Simulation summary

* CaGe3Br8 [R-3m, rhombohedral]: hybrid DFT (HSE06) calculated energy band gap 3.14 eV
* trigonal Na4UO2(CO3)3: hybrid DFT (HSE06) calculated energy band gap 4.27 eV
* CaCu16Cd7Si8S32 [Cm]: hybrid DFT (HSE06) calculated energy band gap 2.39 eV
* SrCuOSe [P6_3mc, hexagonal]: hybrid DFT (HSE06) calculated energy band gap 0.00 eV
* Ba2Ga3Si [P6/mmm, hexagonal], (11-20)-plane biaxial strain: -1%: HISS calculated energy band gap 0.00 eV
* In2TeS2 [I4_1md, tetragonal]: DD-RSH-CAM with spin-orbit coupling calculated energy band gap 2.90 eV
* CoZn2Sn [P42/mnm]: hybrid DFT (HSE06) calculated energy band gap 0.00 eV
* Fe2SiO4 [Pnma]: DFT (PBE) calculated energy band gap 0.06 eV
* La3Y2Se6 [R-3m, rhombohedral]: r2SCAN+rVV10 calculated energy band gap 0.00 eV
* ilmenite FeTiO3 [R-3]: DFT (r2SCAN) calculated energy band gap 0.00 eV
* La2SnSe [Cmcm, orthorhombic]: r2SCAN+rVV10 calculated energy band gap 0.00 eV
* Sr4GdBiO8 [P2/m]: hybrid DFT (HSE06) calculated energy band gap 1.25 eV